Computed values

- CuLa2S4 (P21/c), (001) surface plane, S termination above S and La, from the bulk band edges: hybrid DFT (HSE06) surface ionization energy 5.50 eV
- O5SrTeZn (C2/c), (110) surface plane, SrO termination above Zn, from the bulk band edges: DFT (r2SCAN) surface ionization energy 5.91 eV